formula & functional & remark & result & experiment \\
\hline
orthorhombic sodium pentasulfide (011)/monoclinic indium tantalate (110) & r2SCAN+rVV10 with HSE06 band edges & - & valence offset (film less substrate) 2.03 eV; conduction offset (film less substrate) -0.546 eV & - \\
rhombohedral aluminum fluoride (10-14)/trigonal silica (01-11) & r2SCAN+rVV10 with HSE06 band edges & - & valence offset (film less substrate) -3.36 eV; conduction offset (film less substrate) -0.475 eV & - \\
CsCl-type thallium chloride (110)/X1-La2SiO5 (010) & r2SCAN+rVV10 with HSE06 band edges & - & valence offset (film less substrate) 1.12 eV; conduction offset (film less substrate) -2.86 eV & - \\
cubic germanium (111)/indium monoselenide (0001) (P63/mmc) & r2SCAN+rVV10 with HSE06 band edges & - & valence offset (film less substrate) 0.85 eV; conduction offset (film less substrate) 0.39 eV & - \\
Fm-3m KCl(110) on F-43m LuNiSb(110), fit 3 & r2SCAN+rVV10 with HSE06 band edges & - & valence offset (film less substrate) -6.03 eV; conduction offset (film less substrate) 0.217 eV & - \\
P-62m NaO(0001) on P-3m1 HfS2(0001) & r2SCAN+rVV10 with HSE06 band edges & - & valence offset (film less substrate) 0.635 eV; conduction offset (film less substrate) 2.77 eV & - \\
cubic germanium (110)/cubic copper(I) bromide (110) & r2SCAN+rVV10 with HSE06 band edges & not checked against measurements & valence offset (film less substrate) 1.21 eV; conduction offset (film less substrate) -0.31 eV & the interface of Ge with CuBr: valence band offset 0.7 eV (Ge's edge is the higher, photoemission), conduction band offset 1.6 eV (in size, photoemission) \\
trigonal germanium dioxide (10-10)/orthorhombic lead zirconate (011) & r2SCAN+rVV10 with HSE06 band edges & - & valence offset (film less substrate) -1.84 eV; conduction offset (film less substrate) 0.06 eV & - \\
F-43m ZnS(110) on P2/c GdTaO4(001), fit 3 & r2SCAN+rVV10 with HSE06 band edges & 4f levels left out & valence offset (film less substrate) 2.08 eV; conduction offset (film less substrate) -0.120 eV & - \\
Pnma SrHfO3(101) on Pnma LaAsTe(001) & r2SCAN+rVV10 with HSE06 band edges & - & valence offset (film less substrate) -4.14 eV; conduction offset (film less substrate) 1.15 eV & - \\
cubic lead sulfide (100)/hexagonal Al5C3N (0001) & r2SCAN+rVV10 with HSE06 band edges & - & valence offset (film less substrate) 0.22 eV & - \\
chalcopyrite magnesium germanium arsenide (110)/tetragonal copper indium diselenide (110) & r2SCAN+rVV10 & not checked against measurements & valence offset (film less substrate) -0.29 eV; conduction offset (film less substrate) 0.91 eV & - \\
rhombohedral magnesium cyanamide (11-20)/hexagonal cadmium selenide (11-20) & r2SCAN+rVV10 with HSE06 band edges & - & valence offset (film less substrate) -0.526 eV; conduction offset (film less substrate) 3.04 eV & - \\
P21/m Bi2In4S9(001) on P-4m2 HgCdTe2(100) [zincblende (110)] & r2SCAN+rVV10 with HSE06 band edges & - & valence offset (film less substrate) -1.26 eV & - \\
Pnma Mg2SiO4(101) on I-4 ZnIn2Se4(100) & r2SCAN+rVV10 with HSE06 band edges & - & valence offset (film less substrate) -1.70 eV; conduction offset (film less substrate) 3.27 eV & - \\
P-31m InSiTe3(0001) on Imma MgB7(001) & r2SCAN+rVV10 with HSE06 band edges & - & valence offset (film less substrate) 0.462 eV; conduction offset (film less substrate) -0.818 eV & - \\
ferroelectric orthorhombic hafnium oxide (100)/tetragonal Ba4Sb2O (001) & r2SCAN+rVV10 with HSE06 band edges & - & valence offset (film less substrate) -3.93 eV; conduction offset (film less substrate) 1.16 eV & - \\
orthorhombic calcium zirconate (010)/cubic aluminum phosphide (110) & r2SCAN+rVV10 with HSE06 band edges & - & valence offset (film less substrate) -2.77 eV; conduction offset (film less substrate) 0.597 eV & - \\
orthorhombic indium(I) bromide (111)/hexagonal molybdenum ditelluride (0001) & r2SCAN+rVV10 with HSE06 band edges & - & valence offset (film less substrate) 0.492 eV; conduction offset (film less substrate) 0.589 eV & - \\
rhombohedral calcium cyanamide (11-20)/cubic gallium arsenide (110) & r2SCAN+rVV10 with HSE06 band edges & - & valence offset (film less substrate) -1.98 eV; conduction offset (film less substrate) 1.57 eV & - \\
tetragonal Ba2HfS4 (001)/cubic germanium (111) & r2SCAN+rVV10 with HSE06 band edges & - & valence offset (film less substrate) -2.22 eV; conduction offset (film less substrate) -1.26 eV & - \\
Pna21 MgGeN2(100) on Pnma Ca2GeO4(100) & r2SCAN+rVV10 with HSE06 band edges & - & valence offset (film less substrate) 1.78 eV; conduction offset (film less substrate) 0.50 eV & - \\
P-4m2 InGaAs2(100) [zincblende (110)] on F-43m ZnSe(110) & r2SCAN+rVV10 & not checked against measurements & valence offset (film less substrate) 0.94 eV; conduction offset (film less substrate) -0.60 eV & - \\
cubic xenon (111)/cubic silicon (111), lattice match 2 & r2SCAN+rVV10 with HSE06 band edges & - & valence offset (film less substrate) -2.90 eV; conduction offset (film less substrate) 2.95 eV & - \\